Calculated properties

| compound | space group | theory | reflectance at 450 nm [%] | reflectance at 550 nm [%] | reflectance at 633 nm [%] | reflectance at 650 nm [%] |
|---|---|---|---|---|---|---|
| monoclinic AuMg₁₁Y | C2/m | r2SCAN meta-GGA | 77 | 74 | 73 | 74 |